PBEsol gives B1 NbC a unit cell volume of 88.02 Å³, a number of atoms in the cell of 8 and a volume per atom of 11.00 Å³.